DFT results

| Formula | Symmetry | Method | Result |
|---|---|---|---|
| rutile MoO$_2$ | - | PBEsol | unit cell volume (6 atoms) 67.49 Å³ |
| cubic BaPtP | P2$_1$3 | PBEsol | unit cell volume 275.0 Å³; number of atoms in the cell 12 |